crystal & symmetry & theory & cell volume [Å³] & number of formula units Z \\
\hline
Na4Ca5Mn2Te9 & I4/mmm & DFT-r2SCAN & 1220 & 2 \\